Simulation summary

We ran DFT (r2SCAN) on NaLi2PdF8 in P2/m and found that its net magnetization is 0.083 T.

When Ga16BiAs11P4 in I-42m, #121 is calculated with r2SCANh, the cell volume per atom is 22.4 Å³/atom.

We ran DFT (r2SCAN) on Rb2Na3InO4 in Pnnm and found that its Vzz at the In nucleus is 3.66 ×10²¹ V/m², its ηQ(In) is 0.98, its magnitude of CQ(In) is 68.2 MHz and its highest ν_NQR(In) is 10.4 MHz.

When NiPt2Cu4 in P1, #1 is calculated with DFT (r2SCAN), the shortest Cu–Cu distance is 2.50 Å, the shortest Ni–Pt bond length is 2.53 Å and the shortest Pt–Cu bond length is 2.54 Å.

We ran r2SCAN+rVV10 on PtAsS4 in C2/m and found that its 450 nm reflectance is 42 %, its 550 nm reflectance is 37 %, its 633 nm reflectance is 30 % and its 650 nm reflectance is 30 %.

When Na5FeCl8 in Cmmm, #65 is calculated with r2SCAN+U+rVV10, the calculated band gap is 2.48 eV.

When electrons in Sn3GeTe4 in R3m is calculated with HSE06+SOC, the largest ratio of power factor to scattering time at 300 K is 11 ×10¹⁰ W/(m K² s), the largest ratio of power factor to scattering time at 600 K is 45 ×10¹⁰ W/(m K² s) and the largest ratio of power factor to scattering time at 900 K is 95 ×10¹⁰ W/(m K² s).

We ran hybrid DFT (HSE06) on LiTl2VCl5 in Cmc2_1, #36 and found that its largest magnitude of the magnetisation integrated over one V-centred atomic sphere is 2.51 μB.

We ran DFT (r2SCAN) on Rb4SnO4 in P-1, #2 and found that its bulk modulus B0 is 34 GPa.

We ran DFT (r2SCAN) on KVMo2Se6 in P-62m, #189 (temperature: 300) and found that its κL along the highest-κ direction at 300 K (r2SCAN, BTE) is 8.96 W/m-K, its lattice contribution to the thermal conductivity at 300 K (directional average, single isotope per element, r2SCAN + BTE) is 6.33 W/m-K, its four-phonon contribution to the total scattering rate of heat-carrying phonons at 300 K (BTE, r2SCAN) is 11.9 %, its phonon MFP at 50% of cumulative κL at 300 K from the Boltzmann transport equation with r2SCAN is 40.4 nm, its κL along a at 300 K (BTE, r2SCAN) is 8.96 W/m-K and its lattice thermal conductivity along the b axis at 300 K (BTE, r2SCAN) is 8.96 W/m-K.

When Sr3BiN(110) with a Tm2O3(110) overlayer is calculated with r2SCAN+rVV10 with HSE06 band edges (remark: 4f levels left out), the band offset VBM(film) − VBM(substrate) is -4.34 eV and the band offset CBM(film) − CBM(substrate) is 0.58 eV.

When an Ac(111)/Au(111) stack, lattice match 2 is calculated with r2SCAN+rVV10, the separation work is 2.96 J/m2, the minimum distance across the interface d_min is 2.97 Å and the work function difference (film minus the substrate) is -2.05 eV.

When Ni5Al3 in Cmmm (+3% biaxial strain in the (010) plane, other dimensions held) is calculated with optB88-vdW, the density of states within about 0.2 eV of the Fermi energy is 0.514 states/eV per atom, the strain energy per atom is 22.26 meV atom⁻¹ and the half-trace of the in-plane stress tensor (compression negative) is 9.427 GPa.

When Sr3Zn2In3 in Cmcm, #63 is calculated with DFT (r2SCAN), the stiffness matrix element C11 is 66.4 GPa, the stiffness matrix element C12 is 27.7 GPa, the stiffness matrix element C13 is 25.9 GPa, the stiffness matrix element C22 is 56.9 GPa, the stiffness matrix element C23 is 20.6 GPa and the stiffness matrix element C33 is 65.8 GPa.

When C_i diffusion in hcp Ru is calculated with DFT (r2SCAN), the energy barrier for migration along [0 0 1] is 1.45 eV and the upper bound on the 3D migration barrier is 1.41 eV.

When KAg2NpCl8 in P-1 is calculated with r2SCAN+U, the size of the spin moment per silver atom with spin-orbit interaction included is 0.15 μB and the size of the spin moment per neptunium atom with spin-orbit interaction included is 2.73 μB.

We ran DFT (r2SCAN) on Y6Al2SiS14 in P3 and found that its Vzz at the Si nucleus is -0.23 ×10²¹ V/m² and its ηQ(Si) is 0.00.

We ran hybrid DFT (HSE06) on Sr5Cr3F19 in P1, #1 and found that its calculated direct band gap is 4.65 eV.

When Tl3LaPr2Te6 in C2/m, #12 is calculated with r2SCAN+rVV10, the electron DOS effective mass is 2.0 m0, the effective density of states for electrons at T = 300 K is 6.9e+19 cm⁻³, the E_CB2 − E_CB1 is 0.21 eV, the effective mass (holes) is 0.25 m0, the m*_DOS,h is 0.24 m0 and the effective density of states for holes at T = 300 K is 3e+18 cm⁻³.

When TmScRh2Te2 in P2_1/m, #11 is calculated with r2SCAN+rVV10, the ρ_calc is 9.40 g cm⁻³, the formation energy ΔEcp relative to the most competing phases is 207 meV atom⁻¹ and the electronic DOS g(EF) is 0.15 per eV per atom.

We ran DFT (r2SCAN) on HfIr4Zn2Sn in P4/mmm, #123 and found that its Sn 5s orbital occupancy per atom is 1.3, its tin 5s band centre (filled states only, Fermi level at zero) is -9.30 eV, its Sn 5p orbital occupancy per atom is 2.9 and its tin 5p band centre (filled states only, Fermi level at zero) is -5.06 eV.

We ran r2SCAN shifted to the HSE06 gap on InGe2NbO8 in I-4m2, #119 and found that its n⊥c (λ = 589 nm) is 2.06 and its real part of the refractive index for E ∥ c at 589 nm is 2.16.

We ran DFT (r2SCAN) on Ca2ZnSnO5 in Cmc2_1, #36 (T = 600 K) and found that its a-axis lattice thermal conductivity is 3.7 W/m-K, its lattice thermal conductivity κl in the b direction is 1.7 W/m-K and its lattice thermal conductivity along [001] is 1.4 W/m-K.

When CsUTiSe5 in Pmma, #51 is calculated with r2SCAN+rVV10, the DOS(EF) is 0.36 per eV per atom.

We ran hybrid DFT (HSE06) on NdPa2O6 in P-3m1 and found that its cell volume per atom is 13.7 Å³/atom.

When Sr2MgNi3As4 in P-4m2, #115 is calculated with DFT (r2SCAN), the Ni 3d orbital occupancy per atom is 8.9, the nickel 3d band centre (filled states only, Fermi level at zero) is -1.79 eV, the As 4s orbital occupancy per atom is 1.7, the arsenic 4s band centre (filled states only, Fermi level at zero) is -11.34 eV, the As 4p orbital occupancy per atom is 4.2 and the arsenic 4p band centre (filled states only, Fermi level at zero) is -3.51 eV.

We ran DFT (r2SCAN) on the 193Ir Mössbauer spectrum of Ti4Ir2Zn3 in C2/m, #12 and found that its Ir Mössbauer shift δ (w.r.t. Ir metal) is 2.31 mm/s.

We ran DFT (r2SCAN) on Fe3Rh5 in Cmmm, #65 and found that its magnetic moment per atom is 1.65 μB/atom.

When Hg2As3Br in C2/c, #15 is calculated with r2SCAN+rVV10, the 1D u_rms(Hg) at 0 K is 0.042 Å, the 1D u_rms(As) at 0 K is 0.042 Å and the 1D u_rms(Br) at 0 K is 0.055 Å.

We ran r2SCAN+SOC on Ta3VMoSe10 in R3m, #160 and found that its magnetocrystalline anisotropy K is -7.69 MJ/m³ and its magnetocrystalline anisotropy (MCA) is -3.9 meV per magnetic atom.

When AgAuCaGeTe4 in I-4, #82 is calculated with GAM, the formation energy is -0.30 eV/atom.

We ran r2SCAN with HSE06 band edges on Al_Zr in Ruddlesden-Popper Ba2ZrO4 in I4/mmm, #139 (remark: further charges may be stable) and found that its acceptor ionization energy (1-/0) is 1.10 eV and its (1-/0) defect level below the bottom of the conduction band is 3.50 eV.